Computed values

NbMgSc₂C (P4/mmm, #123) was studied in r2SCAN meta-GGA, where its real part of the dielectric function at 633 nm equals 2.1 and its Im(ε) at 633 nm equals 16.